compound & space group & system & functional & frequency of the lowest Γ-point optical mode (negative values denote imaginary frequencies) [1/cm] \\
\hline
wurtzite InP & #186 & -2.4% [11$\bar{2}$0] uniaxial strain & Vashishta (force field) & 67.93 \\